Task: estimate the r2SCAN meta-GGA result for cubic CuMn4NiSe8 [#216].
Answer: average Bader charge of Cu 0.49 e, average Bader charge of Ni 0.53 e, average Bader charge of Mn 1.18 e and average Bader charge of Se -0.71 e

Q: What does TASK give for cubic Ge2In2O7 [#227]?
A: The calculated band gap is 3.04 eV.
When Ge2In2O7 (C2/m) is measured, the band gap is 4.43 eV.

Task: estimate the DFT (PBEsol) result for cubic P3Pd [#204].
Answer: bulk elastic modulus 125 GPa

Q: What does HSE06 hybrid DFT give for K2NaIrBr6 [R-3]?
A: The calculated band gap is 2.87 eV.

Q: What does r2SCAN+rVV10 give for the Si2N2O(010)/phosphorene interface, which rearranged (remark: this method missed its lab check)?
A: The static relative permittivity of the film normal to the interface is 6.14.

Task: estimate the r2SCAN meta-GGA result for ZnZrTe2 [Amm2].
Answer: spectral reflectance R(λ) at 450 nm 42 %, spectral reflectance R(λ) at 550 nm 40 %, spectral reflectance R(λ) at 633 nm 42 % and spectral reflectance R(λ) at 650 nm 42 %

Task: estimate the rev-vdW-DF2 result for a 2D form of orthorhombic Br2Pb2S [#63] (2 layers).
Answer: conduction band minimum below the vacuum level 3.60 eV

Task: estimate the r2SCAN+rVV10 shifted to the HSE06 gap result for C16H11AgN4O3 [P-1].
Answer: refractive index at 589 nm for light polarized at 22° to a 1.60, refractive index n for 589 nm light polarised nearly perpendicular to (010) 1.83 and refractive index n for 589 nm light polarised at 22° to the c axis 2.72